Calculated properties

* HfTi2Cr3Ge3 (Amm2): PBEsol magnetic moment 0.4 Bohr magnetons per atom
* alpha-MoO3, Mo self-interstitial (Mo_i): HSE06 E(6+/5+) - E_VBM 1.38 eV, E_CBM - E(6+/5+) 2.17 eV, E(+/0) - E_VBM 2.90 eV, E_CBM - E(+/0) 0.64 eV
* Pt5CdSi (P4/mmm): r2SCAN formation energy per atom -0.5 eV/atom
* ordered AgAlTe1.5Se0.5 (C2), Ag monovacancy (VAg): r²SCAN+rVV10 with HSE06 band edges E(0/−) - E_VBM 0.06 eV, E_CBM - E(0/−) 2.00 eV
* Hf2NiGe (P21/m): r2SCAN nearest-neighbour Ni–Ge distance 2.43 Å, nearest-neighbour Hf–Ni distance 2.64 Å
* Na2YScSeS3 (Pm): HSE06 cell volume per atom 22 Å³/atom
* Ra2Ca(BO3)2 (C2/m): r2SCAN me* 0.41 m_e
* Sc3Mg3Pd2 (P-62m): r2SCAN shear modulus μ 23.0 GPa, elastic modulus (E) 62.6 GPa, transverse contraction ratio 0.36, mass density 4.24 g/cm^3, bulk modulus (K) 73.4 GPa, AU 0.05